Pu3CeRb3S8 [R-3m] by r²SCAN+rVV10 → electronic density of states at the Fermi level N(EF) 0.88 per eV per atom
Ni5O4(AsO4)2 [C2] by r²SCAN+U → opposite-spin valence band edge below the VBM 0.51 eV, opposite-spin CBM relative to the overall CBM 0.58 eV